DFT results

r2SCAN+U predicts that the cesium cobalt fluoride Cs5Co2F12 (space group P2/m, No. 10) has a formation energy of -2.62 eV per atom.
PBEsol gives the iridium palladium platinum hydride Ir3Pd3Pt4H2 (space group P-4m2, No. 115) a formation energy of -0.05 eV per atom.
r2SCAN predicts that Co2IO6 (space group P312, No. 149) has a formation energy of -0.79 eV per atom.
r2SCAN predicts that ordered Mg0.25Hg0.5Zn0.25S (space group I-4, No. 82) has a formation energy of -0.75 eV per atom.
r2SCAN predicts that Na2ZnAl2O5 (space group C2/m) has a formation energy of -2.53 eV per atom.
r2SCAN predicts that FePS (space group P21/c, No. 14) has a formation energy of -0.46 eV per atom.
r2SCAN+rVV10 predicts that the strontium gallium nitride Sr3GaN3 (space group P63/m, No. 176) has a formation energy of -0.86 eV per atom.
r2SCAN predicts that TlSe-type TlInSe2 has a formation energy of -0.67 eV per atom.
r2SCAN gives the molybdenum manganese aluminum silicide MoMn2Al2Si4 (space group C222, No. 21) a formation energy of -0.25 eV per atom.
r2SCAN gives Hf2Zn (space group I4/mmm) a formation energy of -0.20 eV per atom.
r2SCAN predicts that the osmium aluminum silicide Os2AlSi (space group Fm-3m, No. 225) has a formation energy of -0.44 eV per atom.
r2SCAN predicts that A15 W3Si (space group Pm-3n) has a formation energy of -0.06 eV per atom.